Computed values

| formula | symmetry | method | result |
|---|---|---|---|
| CaCdC4N4S4 | No. 5 | r2SCAN | conventional cell volume 546.1 Å³; number of formula units Z 2; volume per atom 19.50 Å³ |
| lithium calcium yttrium sulfide (LiCa2Y3S6) | No. 12 | r2SCAN | volume of the unit cell 515.1 Å³; number of formula units Z 2 |
| La2Mg6SiGe | No. 38 | PBEsol | cell volume V (20 atoms) 476.7 Å³; volume per atom 23.83 Å³ |
| C7H6ClN3O4S2 | No. 1 | HSE06+D3 | unit cell volume (23 atoms) 261.2 Å³; volume per atom 11.36 Å³ |
| magnesium zinc telluride (Mg3Zn4Te7) | No. 160 | HSE06 | volume of the unit cell (hexagonal axes, 42 atoms) 1301 Å³ |
| yttrium scandium niobium nitride (YScNb2N4) | No. 164 | r2SCAN | cell volume 91.76 Å³; number of atoms in the cell 8 |
| Co-Ni-Al compound CoNiAl | No. 156 | MACE-MPA-0 (machine-learned potential) | unit cell volume 35.76 Å³; number of formula units Z 1 |
| Eu3SiO6 | No. 36 | r2SCAN | unit cell volume 572.0 Å³; number of formula units Z 4 |